Computed values

Compound, Space group, Case, measured, Method, Electron work function [eV]
NdFeGe2, P21/m, "(001) surface, no spin", -, LDA, 4.5
tetragonal Y2GeO2(100) surface, "I4/mmm, tetragonal", -, -, r²SCAN, 3.4
hexagonal ScCuSi(20-21) surface, "P-62m, hexagonal", -, -, r²SCAN, 4.0
cubic Sc2Rh6B(311) surface, "Fm-3m, cubic", -, -, r²SCAN, 4.2
monoclinic Pd3AgZn(001) surface, "C2/m, monoclinic", 7.0 Å film, -, r²SCAN, 4.4
tetragonal CoCu8(001) surface, "I4/mmm, tetragonal", 5.3 Å film, -, HSE06, 4.4
rhombohedral Sc2SiTe(10-14) surface, "R-3m, rhombohedral", -, -, r²SCAN, 4.3
rhombohedral PdAu6(10-11) surface, "R-3m, rhombohedral", -, -, r²SCAN, 5.2
hexagonal Zr9Re4P(21-30) surface, "P63/mmc, hexagonal", -, -, r²SCAN, 3.2
orthorhombic Ti3Ni4As4(011) surface, "Immm, orthorhombic", -, -, r²SCAN, 4.3
Ru2Si, -, "slab cut parallel to the (010) plane, about 8 Å thick, with Pd for the outermost Ru", -, PBEsol, 4.8
fluorite-type CoSi2, Fm-3m, "(100) surface, ending in 2 Si over Co", CoSi2 (Fm-3m): work function = 4.4 eV, r²SCAN, 4.8
monoclinic Mg2Ag2In(010) surface, "C2/c, monoclinic", "Mg2Ag2-terminated, with In beneath", -, r²SCAN, 3.9
cubic NbFe4Ru(100) surface, "F-43m, cubic", "terminated by half a plane of Ru, with 2 Fe beneath", -, r²SCAN, 4.4
orthorhombic PdAu4Al(010) surface, "Amm2, orthorhombic", 4.0 Å film, -, PBEsol, 5.0
tetragonal CaHf4Zn5(110) surface, "P4/mmm, tetragonal", 4.7 Å film, -, PBEsol, 4.0